First-principles data

## orthorhombic ordered Ga<sub>0.5</sub>Al<sub>0.5</sub>N [Pmc2<sub>1</sub>, orthorhombic], T = 300 K
r2SCAN meta-GGA results
lattice thermal conductivity: 140 W/(m K)
isotopically pure lattice thermal conductivity: 140 W/(m K)
lattice thermal conductivity in 100 nm grains: 34 W/(m K)
lattice thermal diffusivity: 55 mm²/s
isochoric heat capacity: 2.48 MJ/(m³ K)
heat capacity weighted anharmonic linewidth percent of frequency: 0.31

## rhombohedral V<sub>2</sub>Ca<sub>2</sub>BaO<sub>8</sub> [R-3, rhombohedral], T = 600 K
r2SCAN meta-GGA results
lattice thermal conductivity (a): 1.3 W/(m K)
lattice thermal conductivity (b): 1.3 W/(m K)
lattice thermal conductivity (c): 1.6 W/(m K)

## Ag2B2SeS3 [C2], at 600 K
r2SCAN meta-GGA results
lattice thermal conductivity: 0.89 W/(m K)
isotopically pure lattice thermal conductivity: 0.90 W/(m K)
lattice thermal conductivity in 100 nm grains: 0.84 W/(m K)
lattice thermal diffusivity: 0.38 mm²/s
isochoric heat capacity: 2.33 MJ/(m³ K)
heat capacity weighted anharmonic linewidth percent of frequency: 7.6

## NaSr4Sb3O12 [P21/c], at 300 K
r2SCAN meta-GGA results
lattice thermal conductivity (a): 2.3 W/(m K)
lattice thermal conductivity (b): 2.3 W/(m K)
lattice thermal conductivity (c): 2.3 W/(m K)

## cubic Be<sub>5</sub>Pt [F-43m, cubic], T = 300 K
r2SCAN meta-GGA results
lattice thermal conductivity: 20 W/(m K)
isotopically pure lattice thermal conductivity: 21 W/(m K)
lattice thermal conductivity in 100 nm grains: 12 W/(m K)
lattice thermal diffusivity: 6.4 mm²/s
isochoric heat capacity: 3.17 MJ/(m³ K)
heat capacity weighted anharmonic linewidth percent of frequency: 0.73

## B20 iron germanide [P2<sub>1</sub>3, cubic], T = 300 K
r2SCAN meta-GGA results
lattice thermal conductivity: 5.4 W/(m K)
isotopically pure lattice thermal conductivity: 5.5 W/(m K)
lattice thermal conductivity in 100 nm grains: 3.9 W/(m K)
lattice thermal diffusivity: 1.8 mm²/s
isochoric heat capacity: 2.94 MJ/(m³ K)
heat capacity weighted anharmonic linewidth percent of frequency: 1.2

## monoclinic CaPO<sub>3</sub> [P2<sub>1</sub>/c, monoclinic], T = 600 K
r2SCAN meta-GGA results
lattice thermal conductivity (a): 2.7 W/(m K)
lattice thermal conductivity (b): 1.4 W/(m K)
lattice thermal conductivity (c): 2.2 W/(m K)

## In2AlAs3 [I-4m2], at 300 K
r2SCAN+rVV10 results
lattice thermal conductivity (a): 20 W/(m K)
lattice thermal conductivity (b): 20 W/(m K)
lattice thermal conductivity (c): 13 W/(m K)

## monoclinic indium(III) bromide [C2/m, monoclinic], T = 600 K
r2SCAN+rVV10 results
lattice thermal conductivity: 0.76 W/(m K)
isotopically pure lattice thermal conductivity: 0.76 W/(m K)
lattice thermal conductivity in 100 nm grains: 0.67 W/(m K)
lattice thermal diffusivity: 0.57 mm²/s
isochoric heat capacity: 1.33 MJ/(m³ K)
heat capacity weighted anharmonic linewidth percent of frequency: 6.6

## monoclinic nickel(II) sulfate [P2<sub>1</sub>/m, monoclinic], T = 600 K
r2SCAN+U+rVV10 results
lattice thermal conductivity (a): 4.9 W/(m K)
lattice thermal conductivity (b): 3.1 W/(m K)
lattice thermal conductivity (c): 1.1 W/(m K)

## ScOF [P21/c], at 300 K
r2SCAN meta-GGA results
lattice thermal conductivity: 6.2 W/(m K)
isotopically pure lattice thermal conductivity: 6.2 W/(m K)
lattice thermal conductivity in 100 nm grains: 5.2 W/(m K)
lattice thermal diffusivity: 2.3 mm²/s
isochoric heat capacity: 2.67 MJ/(m³ K)
heat capacity weighted anharmonic linewidth percent of frequency: 1.9

## M'-type thulium tantalate, T = 600 K
r2SCAN meta-GGA results
lattice thermal conductivity (a): 3.7 W/(m K)
lattice thermal conductivity (b): 2.3 W/(m K)
lattice thermal conductivity (c): 3.6 W/(m K)